CuBiAgF6 in C2/c, #15 was studied in r²SCAN, where its E_hull equals 105 meV per atom, its cohesion energy equals 3.53 eV per atom, its volumetric mass density equals 6.01 g/cm³ and its spin-orbit-corrected formation energy per atom equals -1.871 eV per atom.
RbCsGeF6 in P312, #149 was studied in r²SCAN, where its E_hull equals 69 meV per atom, its cohesion energy equals 4.12 eV per atom and its volumetric mass density equals 3.41 g/cm³.
Within r²SCAN, Be2YbK2F8 in R-3m, #166 is found to have an E_hull of 22 meV per atom, a cohesion energy of 4.93 eV per atom, a volumetric mass density of 4.23 g/cm³ and a spin-orbit-corrected formation energy per atom of -3.511 eV per atom.
Within r²SCAN, Al2BaGeS6 in P1, #1 is found to have an E_hull of 6 meV per atom, a cohesion energy of 4.41 eV per atom and a volumetric mass density of 3.22 g/cm³.
Within r²SCAN+rVV10, BaLaAlS4 in P21/m is found to have an E_hull of 1 meV per atom, a cohesion energy of 5.35 eV per atom and a volumetric mass density of 3.99 g/cm³.
Cs2Fe(SO4)2·2H2O in P-1, #2 was studied in r²SCAN+U, where its E_hull equals 3 meV per atom and its volumetric mass density equals 3.45 g/cm³.
BaCaAgF7 in P21/c was studied in r²SCAN, where its E_hull equals 48 meV per atom, its cohesion energy equals 4.30 eV per atom and its volumetric mass density equals 4.65 g/cm³.
Within r²SCAN+rVV10, C8H2Br4S2 in C2/c, #15 is found to have an E_hull of 274 meV per atom, a cohesion energy of 4.71 eV per atom and a volumetric mass density of 2.89 g/cm³.
Within r²SCAN+rVV10, Sc2YNa3Te6 in C2/m, #12 is found to have an E_hull of 5 meV per atom, a cohesion energy of 4.06 eV per atom, a volumetric mass density of 4.78 g/cm³ and a spin-orbit-corrected formation energy per atom of -1.452 eV per atom.
ThHTeI in R3m, #160 was studied in r²SCAN+rVV10, where its E_hull equals 0.0 meV per atom, its cohesion energy equals 4.42 eV per atom, its volumetric mass density equals 7.14 g/cm³ and its spin-orbit-corrected formation energy per atom equals -1.250 eV per atom.
Within r²SCAN, TlK3F4 in I4/mmm, #139 is found to have an E_hull of 15 meV per atom, a cohesion energy of 3.67 eV per atom, a volumetric mass density of 4.22 g/cm³ and a spin-orbit-corrected formation energy per atom of -2.629 eV per atom.
NpTh2Sr3N6 in C2/m, #12 was studied in r²SCAN, where its E_hull equals 9 meV per atom, its cohesion energy equals 5.67 eV per atom, its volumetric mass density equals 8.15 g/cm³ and its spin-orbit-corrected formation energy per atom equals -1.484 eV per atom.
PuAgCsCl5 in C2/c, #15 was studied in r²SCAN+U, where its E_hull equals 28 meV per atom and its volumetric mass density equals 3.98 g/cm³.
Rb3MnSc3S8 in R-3m was studied in r²SCAN+rVV10, where its E_hull equals 34 meV per atom, its cohesion energy equals 4.63 eV per atom and its volumetric mass density equals 3.17 g/cm³.
When SnKPS4 (phase not stated) is measured, the density is 3.011 g/cm³ (single crystal, 100 K, calculated from X-ray cell). SnKPS4 in P21/c, #14 was studied in r²SCAN, where its E_hull equals 0.0 meV per atom, its cohesion energy equals 3.50 eV per atom, its volumetric mass density equals 2.80 g/cm³ and its spin-orbit-corrected formation energy per atom equals -0.735 eV per atom.
CeCs2I4Cl2 in C2/m, #12 was studied in r²SCAN+rVV10, where its E_hull equals 37 meV per atom, its cohesion energy equals 3.44 eV per atom, its volumetric mass density equals 4.40 g/cm³ and its spin-orbit-corrected formation energy per atom equals -1.847 eV per atom.
Mo3Se2S4 in P3m1, #156 was studied in r²SCAN+rVV10, where its E_hull equals 20 meV per atom, its cohesion energy equals 4.86 eV per atom and its volumetric mass density equals 5.44 g/cm³.
NpCaKCl6 in P-31c, #163 was studied in r²SCAN+rVV10, where its E_hull equals 62 meV per atom, its cohesion energy equals 4.30 eV per atom, its volumetric mass density equals 3.10 g/cm³ and its spin-orbit-corrected formation energy per atom equals -2.496 eV per atom.
Within r²SCAN+U, MgMoF6 in P-31c is found to have an E_hull of 10 meV per atom and a volumetric mass density of 3.83 g/cm³.
Within r²SCAN+U, CsMoS2O8 in P-3, #147 is found to have an E_hull of 0.0 meV per atom and a volumetric mass density of 3.66 g/cm³.
Within r²SCAN+U, Na3Mn2PuO6 in C2/m is found to have an E_hull of 29 meV per atom, a volumetric mass density of 5.84 g/cm³ and a spin-orbit-corrected formation energy per atom of -2.347 eV per atom.
KHgRuCl6 in P312 was studied in r²SCAN+rVV10, where its E_hull equals 37 meV per atom, its cohesion energy equals 2.95 eV per atom, its volumetric mass density equals 3.71 g/cm³ and its spin-orbit-corrected formation energy per atom equals -1.138 eV per atom.
Within r²SCAN+rVV10, C2H12B2N2 in P21/c, #14 is found to have an E_hull of 205 meV per atom, a cohesion energy of 3.90 eV per atom and a volumetric mass density of 1.11 g/cm³.
Within r²SCAN+rVV10, Lu2S2BrCl in Pmm2, #25 is found to have an E_hull of 1 meV per atom, a cohesion energy of 5.37 eV per atom and a volumetric mass density of 5.58 g/cm³.
Within r²SCAN, KBrF4 (potassium tetrafluorobromate) in I4/mcm, #140 is found to have an E_hull of 0.0 meV per atom, a cohesion energy of 2.69 eV per atom and a volumetric mass density of 3.08 g/cm³.
Within r²SCAN, ZnMgS2 in P3m1, #156 is found to have an E_hull of 32 meV per atom, a cohesion energy of 3.57 eV per atom and a volumetric mass density of 3.02 g/cm³.
LiScF4 in I41/a was studied in r²SCAN, where its E_hull equals 0.0 meV per atom, its cohesion energy equals 5.42 eV per atom and its volumetric mass density equals 3.42 g/cm³.
Cu5O8Se2Cl2 in P21/c, #14 was studied in r²SCAN+U, where its E_hull equals 0.0 meV per atom and its volumetric mass density equals 4.62 g/cm³.
Within r²SCAN+rVV10, AcTlOBr2 in P4/nmm, #129 is found to have an E_hull of 96 meV per atom, a cohesion energy of 4.70 eV per atom, a volumetric mass density of 6.45 g/cm³ and a spin-orbit-corrected formation energy per atom of -2.261 eV per atom.
Within r²SCAN, Zn2SrBaF8 in I-4, #82 is found to have an E_hull of 45 meV per atom, a cohesion energy of 4.53 eV per atom and a volumetric mass density of 4.54 g/cm³.
PtCaP2O7 in Imma, #74 was studied in r²SCAN, where its E_hull equals 9 meV per atom, its cohesion energy equals 5.44 eV per atom, its volumetric mass density equals 4.87 g/cm³ and its spin-orbit-corrected formation energy per atom equals -2.309 eV per atom.
Within r²SCAN+U, NiSrK2F6 in Pmmn, #59 is found to have an E_hull of 78 meV per atom and a volumetric mass density of 3.42 g/cm³.